DFT results

β-Si3N4, Si-on-N antisite defect (SiN), crystallographic site 2c: x/a = 1/3, y/b = 2/3, z/c = 0.25 by DFT-HSE06 (remark: further charges may be stable) => zero phonon line (hole capture at charge -1) 4.17 eV, relaxation energy (hole capture at charge -1) 0.75 eV, mean phonon energy (hole capture at charge -1) 88 meV, lower bound on the Huang Rhys factor (hole capture at charge -1) 8.6, classical barrier to nonradiative capture (hole capture at charge -1) 3.88 eV, emission peak if radiative (hole capture at charge -1) 3.42 eV
ferroelectric orthorhombic ZrO2, Ti-on-Zr substitution (TiZr) by r2SCAN with HSE06 band edges => zero phonon line (hole capture at charge -1) 4.01 eV, relaxation energy (hole capture at charge -1) 0.90 eV, mean phonon energy (hole capture at charge -1) 72 meV, lower bound on the Huang Rhys factor (hole capture at charge -1) 12.4, classical barrier to nonradiative capture (hole capture at charge -1) 2.71 eV, emission peak if radiative (hole capture at charge -1) 3.12 eV
AlYO3 (Pnma, #62), Mg-on-Y substitution (MgY) by r2SCAN with HSE06 band edges => zero phonon line (electron capture at charge 0) 6.24 eV, relaxation energy (electron capture at charge 0) 1.29 eV, mean phonon energy (electron capture at charge 0) 61 meV, lower bound on the Huang Rhys factor (electron capture at charge 0) 21.2, classical barrier to nonradiative capture (electron capture at charge 0) 4.74 eV, emission peak if radiative (electron capture at charge 0) 4.95 eV
TiCa2O4 (Pnma, #62), vacancy on the Ca sublattice (VCa), 4a (0, 0, 0) by r2SCAN with HSE06 band edges (remark: further charges may be stable) => zero phonon line (electron capture at charge -1) 3.75 eV, relaxation energy (electron capture at charge -1) 0.92 eV, mean phonon energy (electron capture at charge -1) 67 meV, lower bound on the Huang Rhys factor (electron capture at charge -1) 13.6, classical barrier to nonradiative capture (electron capture at charge -1) 2.20 eV, emission peak if radiative (electron capture at charge -1) 2.84 eV
delafossite AlCuO2 (R-3m, #166), Al-on-Cu antisite defect (AlCu) by r2SCAN with HSE06 band edges => zero phonon line (hole capture at charge 0) 1.82 eV, relaxation energy (hole capture at charge 0) 0.33 eV, mean phonon energy (hole capture at charge 0) 71 meV, lower bound on the Huang Rhys factor (hole capture at charge 0) 4.6, classical barrier to nonradiative capture (hole capture at charge 0) 1.72 eV, emission peak if radiative (hole capture at charge 0) 1.50 eV
VMgBiO5 (P2_1/c, #14), interstitial H atom (H_i) by r2SCAN with HSE06 band edges => zero phonon line (hole capture at charge 0) 3.21 eV, relaxation energy (hole capture at charge 0) 1.15 eV, mean phonon energy (hole capture at charge 0) 77 meV, lower bound on the Huang Rhys factor (hole capture at charge 0) 14.9, classical barrier to nonradiative capture (hole capture at charge 0) 0.92 eV, emission peak if radiative (hole capture at charge 0) 2.06 eV
Bi2O2Se (C2/c, #15), N-on-O substitution (NO) by r2SCAN+rVV10 with HSE06 band edges (remark: further charges may be stable) => zero phonon line (electron capture at charge 0) 1.10 eV, relaxation energy (electron capture at charge 0) 0.51 eV, mean phonon energy (electron capture at charge 0) 20 meV, lower bound on the Huang Rhys factor (electron capture at charge 0) 25.3, classical barrier to nonradiative capture (electron capture at charge 0) 0.17 eV, emission peak if radiative (electron capture at charge 0) 0.59 eV
cubic CeO2, O self-interstitial (O_i) by r2SCAN with HSE06 band edges (remark: further charges may be stable) => zero phonon line (hole capture at charge -2) 1.87 eV, relaxation energy (hole capture at charge -2) 0.56 eV, mean phonon energy (hole capture at charge -2) 42 meV, lower bound on the Huang Rhys factor (hole capture at charge -2) 13.4, emission peak if radiative (hole capture at charge -2) 1.31 eV
4H-SiC (P6_3mc, #186), Mo-on-Si substitution (MoSi), 2a (0, 0, 0) by r2SCAN with HSE06 band edges => zero phonon line (electron capture at charge +1) 1.77 eV, relaxation energy (electron capture at charge +1) 0.30 eV, mean phonon energy (electron capture at charge +1) 93 meV, lower bound on the Huang Rhys factor (electron capture at charge +1) 3.2, classical barrier to nonradiative capture (electron capture at charge +1) 1.80 eV, emission peak if radiative (electron capture at charge +1) 1.47 eV
GeSe2O6 (Pa-3, #205), Ga-on-Ge substitution (GaGe) by r2SCAN with HSE06 band edges => zero phonon line (electron capture at charge 0) 3.93 eV, relaxation energy (electron capture at charge 0) 1.03 eV, mean phonon energy (electron capture at charge 0) 62 meV, lower bound on the Huang Rhys factor (electron capture at charge 0) 16.7, classical barrier to nonradiative capture (electron capture at charge 0) 2.04 eV, emission peak if radiative (electron capture at charge 0) 2.90 eV
ScYO3 (Pnma, #62), Sc self-interstitial (Sc_i) by r2SCAN with HSE06 band edges (remark: further charges may be stable) => zero phonon line (hole capture at charge +2) 4.24 eV, relaxation energy (hole capture at charge +2) 1.10 eV, mean phonon energy (hole capture at charge +2) 55 meV, emission peak if radiative (hole capture at charge +2) 3.14 eV, emission width at 300 K (hole capture at charge +2) 0.65 eV
ordered GeSe0.75S0.25 (P-1, #2), Ta-on-Ge substitution (TaGe), 2i site at (0.24, 0.62, 0.62) by DFT-HSE06 => zero phonon line (hole capture at charge 0) 0.75 eV, relaxation energy (hole capture at charge 0) 0.23 eV, mean phonon energy (hole capture at charge 0) 17 meV, classical barrier to nonradiative capture (hole capture at charge 0) 0.29 eV, emission peak if radiative (hole capture at charge 0) 0.52 eV, emission width at 300 K (hole capture at charge 0) 0.26 eV
CaBa2C6O6N6 (R-3, #148), N-on-O antisite defect (NO) by r2SCAN with HSE06 band edges => zero phonon line (electron capture at charge 0) 3.13 eV, relaxation energy (electron capture at charge 0) 1.04 eV, mean phonon energy (electron capture at charge 0) 103 meV, classical barrier to nonradiative capture (electron capture at charge 0) 1.05 eV, emission peak if radiative (electron capture at charge 0) 2.09 eV, emission width at 300 K (electron capture at charge 0) 0.78 eV
La2OSeF2 (R-3m), O vacancy by r2SCAN with HSE06 band edges (remark: further charges may be stable) => zero phonon line (hole capture at charge +1) 2.02 eV, relaxation energy (hole capture at charge +1) 0.71 eV, mean phonon energy (hole capture at charge +1) 32 meV, lower bound on the Huang Rhys factor (hole capture at charge +1) 21.8, classical barrier to nonradiative capture (hole capture at charge +1) 0.61 eV, emission peak if radiative (hole capture at charge +1) 1.31 eV
ZnPdF6 (R-3), interstitial F by r2SCAN with HSE06 band edges => zero phonon line (hole capture at charge -1) 2.88 eV, relaxation energy (hole capture at charge -1) 1.09 eV, mean phonon energy (hole capture at charge -1) 21 meV, lower bound on the Huang Rhys factor (hole capture at charge -1) 52.8, classical barrier to nonradiative capture (hole capture at charge -1) 0.73 eV, emission peak if radiative (hole capture at charge -1) 1.79 eV
SnMg2SiP4 (I-4, #82), vacancy on the P sublattice (VP) by r2SCAN with HSE06 band edges => zero phonon line (hole capture at charge 0) 1.21 eV, relaxation energy (hole capture at charge 0) 0.33 eV, mean phonon energy (hole capture at charge 0) 28 meV, lower bound on the Huang Rhys factor (hole capture at charge 0) 12.1, classical barrier to nonradiative capture (hole capture at charge 0) 0.58 eV, emission peak if radiative (hole capture at charge 0) 0.88 eV